crystal, space group, system, theory, surface energy [J/m²]
(101)-oriented GeTc2O6 surface, P4_2/mnm, -, r²SCAN, 1.9
Sc16RuAl47, I4/mmm, (110) surface, r²SCAN, 1.5
La2O3 (lanthanum(III) oxide), P-4m2, (112) surface plane, r²SCAN, 0.2
NbNiSi, Pnma, "(001) surface, no spin", r2SCAN+rVV10, 3.2
Fe11Si, Cmmm, "(010) surface, 17.7 Å film", PBEsol, 3.1
(100)-oriented Ba4SbTe2Br surface, I4/mmm, 3.4 Å film, HSE06, 0.3
Tl2Se3 (dithallium triselenide), R-3m, (10-17) surface plane, r2SCAN+rVV10, 0.3
Gd2RhIr, Fm-3m, (211) surface, r²SCAN, 1.4